Simulation summary

ordered Zr<sub>0.5</sub>Ti<sub>1.5</sub>Mn in P4/mmm was studied in r²SCAN, where its mean spins within spheres (Mn) equals 1.18 μB.